Task: estimate the DFT-r2SCAN result for Cr2P5O16 (P2/c).
Answer: E_hull 1 meV per atom, E_coh 5.33 eV/atom and density 2.77 g cm⁻³

Task: estimate the DFT-r2SCAN result for Cl3 Mg1 Na1 (R-3, No. 148).
Answer: E_hull 6 meV per atom, E_coh 3.47 eV/atom and density 2.24 g cm⁻³

Q: What does r²SCAN+rVV10 give for Ba2 Mg1 Se3 (Pnma, No. 62)?
A: The E_hull is 0.0 meV per atom, the E_coh is 4.49 eV/atom and the density is 4.85 g cm⁻³.

Q: What does r²SCAN+rVV10 give for C13H18N4O2S (P-1)?
A: The E_hull is 223 meV per atom, the E_coh is 4.61 eV/atom and the density is 1.36 g cm⁻³.

Task: estimate the DFT-r2SCAN result for CsGe (P-43n).
Answer: E_hull 0.0 meV per atom, E_coh 2.60 eV/atom and density 4.19 g cm⁻³
In experiments on CsGe (P-43n), the density is 4.28 g/cm³ (cubic).

Q: What does r²SCAN+U give for Ba2MnSi2O7Cl (P4bm)?
A: The E_hull is 0.0 meV per atom and the density is 4.50 g cm⁻³.

Q: What does DFT-r2SCAN give for Ac1 O4 Rb2 Y1 (P2/m, No. 10)?
A: The E_hull is 40 meV per atom, the E_coh is 5.37 eV/atom, the density is 5.95 g cm⁻³ and the formation energy with SOC is -2.812 eV/atom.

Task: estimate the r²SCAN+U result for Cs1 O5 Pu1 Sr2 (Immm, No. 71).
Answer: E_hull 6 meV per atom and density 6.41 g cm⁻³

Task: estimate the r²SCAN+rVV10 result for C20H13ClS (P-1, No. 2).
Answer: E_hull 169 meV per atom, E_coh 5.38 eV/atom and density 1.45 g cm⁻³

Q: What does r²SCAN+U give for Al3 Cr1 O6 (R3, No. 146)?
A: The E_hull is 16 meV per atom and the density is 4.31 g cm⁻³.

Q: What does r²SCAN+U+rVV10 give for Br5 Mn1 Pb1 Tl1 (C2/c, No. 15)?
A: The E_hull is 86 meV per atom, the density is 5.08 g cm⁻³ and the formation energy with SOC is -0.978 eV/atom.

Task: estimate the DFT-r2SCAN result for Ac1 H1 Li1 P1 (P4/nmm, No. 129).
Answer: E_hull 0.0 meV per atom, E_coh 3.82 eV/atom, density 5.96 g cm⁻³ and formation energy with SOC -1.112 eV/atom